PBEsol run on SnSi₇C₃Ge₅ (space group R3m) finished: unit-cell volume (hexagonal axes) = 843.3 Å³, number of formula units Z = 3
r²SCAN+U run on 12R-FeLiRb₂F₆ (space group R3̄m) finished: conventional cell volume (hexagonal axes) = 855.0 Å³, number of atoms in the cell = 60
r2SCAN run on Al₉Nb₂Mo (space group Fmmm) finished: volume of the unit cell (48 atoms) = 741.8 Å³
PBE run on SnRh₃B (space group P4/mbm) finished: unit cell volume (10 atoms) = 142.1 Å³, volume per atom = 14.21 Å³
PBE run on Ni₂SiGe (space group Pmc2₁) finished: unit cell volume = 103.9 Å³, number of formula units Z = 2
r2SCAN run on Ir₂Lu₅ (space group C2/c) finished: volume of the unit cell (Z = 4) = 675.7 Å³
r2SCAN run on WTaNaN₄ (space group Pmn2₁) finished: conventional cell volume (Z = 2) = 204.7 Å³
optPBE-vdW run on NiScMg (space group P6̄2m) finished: volume of the unit cell = 160.0 Å³, number of formula units Z = 3
r2SCAN run on YLiSiO₄ (space group P2₁/c) finished: volume of the conventional unit cell = 331.5 Å³, number of formula units Z = 4
PBE+D3(BJ) run on Li12Cl9I2Br (space group C2/m) finished: unit cell volume = 858.5 Å³, number of formula units Z = 2
PBEsol run on SnWO5 (space group Pm) finished: conventional cell volume = 95.49 Å³, number of atoms in the cell = 7, volume per atom = 13.64 Å³
PBEsol run on V4FeAl2O (space group P-3m1) finished: conventional cell volume = 95.39 Å³, number of atoms in the cell = 8
LDA run on zinc-blende GaSb (space group F4̄3m) finished: unit-cell volume (8 atoms) = 222.2 Å³
rVV10 run on SnPdSe₄ (space group P2/m) finished: volume of the unit cell = 141.6 Å³, number of formula units Z = 1
r2SCAN run on HfGa₂MgO₆ (space group R3) finished: unit-cell volume (hexagonal axes, Z = 3) = 314.2 Å³
r2SCAN run on Pt₂Th (space group I4/mmm) finished: unit cell volume (12 atoms) = 253.0 Å³
r2SCAN run on NbRh4Be3 (space group P4/mmm) finished: volume of the unit cell = 96.64 Å³, number of formula units Z = 1
SevenNet-0 (machine-learned potential) run on PdLi₂O₂ (space group Immm) finished: cell volume (Z = 2) = 108.0 Å³
PBE run on InScAl2O6 (space group P21/c) finished: unit cell volume (Z = 2) = 225.1 Å³
PBEsol run on HfSi2 (space group Fm-3m) finished: cell volume V (12 atoms) = 236.4 Å³, volume per atom = 19.70 Å³
PET-OMat-S (machine-learned potential) run on Pd₆FeMg (space group Cmmm) finished: volume of the conventional unit cell (Z = 4) = 483.4 Å³, volume per atom = 15.11 Å³
r2SCAN run on OsFeV₄Si₂ (space group Pm) finished: conventional cell volume (8 atoms) = 100.2 Å³
PBEsol run on SnHf₃C (space group Cmcm) finished: cell volume V (Z = 4) = 356.0 Å³, volume per atom = 17.80 Å³
SevenNet-0 (machine-learned potential) run on Pb₃ZnMn₂Sr₂ (space group I4mm) finished: cell volume = 471.0 Å³, number of formula units Z = 2
r²SCAN+D3 run on antifluorite K₂Se (space group Fm3̄m) finished: volume of the conventional unit cell = 441.6 Å³, number of formula units Z = 4
PET-OMat-S (machine-learned potential) run on Ga₂AlIr₆Ca₆ (space group Immm) finished: conventional cell volume (Z = 2) = 624.5 Å³
r2SCAN run on HfNbB3 (space group Cmcm) finished: volume of the unit cell (20 atoms) = 209.8 Å³
HSE06 run on LiO₂ (space group Pbca) finished: cell volume V = 228.2 Å³, number of formula units Z = 8
PET-MAD-S 1.6 (machine-learned potential) run on WTaC₂ (space group C2/m) finished: unit cell volume = 172.1 Å³, number of formula units Z = 4
r2SCAN run on B1 YN finished: volume of the conventional unit cell = 117.4 Å³, number of formula units Z = 4
r2SCAN run on AgYLaCa (space group P4mm) finished: unit-cell volume (Z = 1) = 126.1 Å³
r²SCAN+U run on MgMn₅TiP₆O₂₄ (space group P1) finished: cell volume V = 457.7 Å³, number of formula units Z = 1